Simulation summary

When PdCu3Co12 [P-6m2, #187] is calculated with DFT-PBEsol, the volume of the conventional unit cell (16 atoms) is 173.1 Å³.